r²SCAN+rVV10 gives a Co₂Si(001)/CaSe(100) stack (remark: this method failed a lab check: work of separation) a work of separation of 0.950 J/m².

r²SCAN+rVV10 shifted to the HSE06 gap predicts that ordered CsGdSe₀.₅S₁.₅ (P3m1, No. 156) has a refractive index at 589 nm (across c) of 2.39 and a refractive index at 589 nm (along c) of 2.30.

SCAN+rVV10 gives C1 N6 O1 (Pnma, No. 62) (under an applied pressure of 4 GPa) a calculated band gap of 3.77 eV.

r2SCAN meta-GGA predicts that Na4ReN3 (Cc) has an energy above hull of 0.0 meV/atom, a cohesive energy of 3.70 eV/atom, a density of 4.07 g/cm³ and a formation energy with spin-orbit coupling of -0.419 eV/atom.